Simulation summary

Calculations on Sb(Ga) in Ga4SbAs3 (space group No. 215) (at the allowed chemical potentials that minimize its formation energy) with r²SCAN+rVV10 with HSE06 band edges (remark: further charges may be stable) yield a defect formation energy at mid-gap of 1.69 eV.